Simulation summary

At the BSE on r²SCAN level, hexagonal GaN shows a N K-edge linear dichroism of 0.91 Mb and a Bethe-Salpeter exciton binding energy E_b of the first N 1s absorption peak of -2.9 eV.